Simulation summary

PET-OMat-S (machine-learned potential) run on HgZn3Te4 (space group Pmm2) finished: conventional cell volume = 249.8 Å³, number of formula units Z = 1, volume per atom = 31.22 Å³
r²SCAN run on Li3MgBi2 (space group I-42d) finished: conventional cell volume = 606.0 Å³, number of formula units Z = 4
PET-OMat-S (machine-learned potential) run on Zn4SSe3 (space group Amm2) finished: conventional cell volume = 363.8 Å³, number of formula units Z = 2
PBEsol run on SrZn2Ge2 (space group I4/mmm) finished: conventional cell volume = 198.7 Å³, number of formula units Z = 2
r²SCAN run on HfNbAg (space group I4mm) finished: conventional cell volume (Z = 2) = 113.4 Å³
PET-OMat-S (machine-learned potential) run on Ti2ZnAl3 (space group Cmmm) finished: conventional cell volume (Z = 2) = 188.1 Å³
PBEsol run on sudburyite (palladium antimonide) (space group P63/mmc) finished: conventional cell volume = 80.63 Å³, number of atoms in the cell = 4
PBEsol run on Co8CN3 (space group C2/m) finished: conventional cell volume = 211.9 Å³, number of atoms in the cell = 24
SevenNet-0 (machine-learned potential) run on Al2SiTe (space group I-42d) finished: conventional cell volume (16 atoms) = 438.7 Å³
LDA run on Cs4HfSnCl12 (space group R-3m) finished: conventional cell volume (hexagonal axes, Z = 3) = 1481 Å³
SevenNet-0 (machine-learned potential) run on TiZn7 (space group Fm-3m) finished: conventional cell volume = 493.6 Å³, number of formula units Z = 4
PBEsol run on CoRuNi2 (space group C2/m) finished: conventional cell volume (Z = 2) = 89.57 Å³
r2SCAN+rVV10 run on KBaBiSnTe5 (space group Cmc21) finished: conventional cell volume (Z = 4) = 1337 Å³
PBEsol run on CoPdSi (space group P4/nmm) finished: conventional cell volume (Z = 2) = 74.14 Å³, volume per atom = 12.36 Å³
r2SCAN+rVV10 run on ZnHfN2 (space group P3m1) finished: conventional cell volume = 47.82 Å³, number of formula units Z = 1
HSE06+D3 run on BaAs2F8 (space group C2/m) finished: conventional cell volume = 341.5 Å³, number of atoms in the cell = 22, volume per atom = 15.52 Å³
HSE06 run on ordered Ta4Al0.5Ga0.5Ge (space group P422) finished: conventional cell volume (12 atoms) = 201.3 Å³
r2SCAN+rVV10 run on RbKCa4Cl10 (space group C2/m) finished: conventional cell volume = 1104 Å³, number of formula units Z = 2
LDA run on ScGa2Al3N6 (space group P1) finished: conventional cell volume = 132.9 Å³, number of atoms in the cell = 12
r²SCAN run on Ce2Br5 (space group P21/m) finished: conventional cell volume = 458.2 Å³, number of atoms in the cell = 14
MACE-MPA-0 (machine-learned potential) run on TiTaS4 (space group Cmmm) finished: conventional cell volume (12 atoms) = 239.7 Å³
r2SCAN+rVV10 run on CsAgOsCl6 (space group C2) finished: conventional cell volume = 566.6 Å³, number of formula units Z = 2
r²SCAN run on KBrF6 (space group R-3) finished: conventional cell volume (hexagonal axes) = 353.0 Å³, number of atoms in the cell = 24
PET-OMat-S (machine-learned potential) run on Ge4Si3C (space group P3m1) finished: conventional cell volume = 154.5 Å³, number of formula units Z = 1
PBEsol run on AuCd-type MoPt finished: conventional cell volume (Z = 2) = 59.50 Å³
PBEsol run on Ag3POS3 (space group Cm) finished: conventional cell volume (Z = 2) = 313.6 Å³
HSE06+D3 run on α-nitrogen (N) (remark: doubtful: two programs disagree under rev-vdW-DF2) finished: conventional cell volume = 170.3 Å³, number of atoms in the cell = 8, volume per atom = 21.29 Å³
CHGNet 0.3.0 (machine-learned potential) run on ordered Hf0.5Zr0.25Ti0.25O2 (space group Cmm2) finished: conventional cell volume (24 atoms) = 296.3 Å³, volume per atom = 12.35 Å³
r2SCAN+rVV10 run on Bi2Te (space group P-3m1) finished: conventional cell volume = 314.9 Å³, number of formula units Z = 3
PBE0 run on reidite-type hafnium silicate finished: conventional cell volume (Z = 4) = 232.6 Å³
PBE run on PbSi4CGe4 (space group R3m) finished: conventional cell volume (hexagonal axes) = 639.1 Å³, number of formula units Z = 3
r2SCAN+rVV10 run on LiBiSe2 (space group P41212) finished: conventional cell volume (Z = 4) = 386.1 Å³